r²SCAN, for the best-conducting or the mean polarisation predicts that Al$_2$Pd$_2$Ba (I4/mmm) (remark: above a zero of ε1 at 5.83 eV that is too damped to count) has an energy of the first plasmon for the polarisation of highest conductivity or averaged over polarisations of 10.32 eV.